Simulation summary

| compound | symmetry | case | theory | hull distance of the fully Li-depleted structure [meV/atom] |
|---|---|---|---|---|
| Li2Ni3F12 | P-1 | element: Li | r2SCAN | 22 |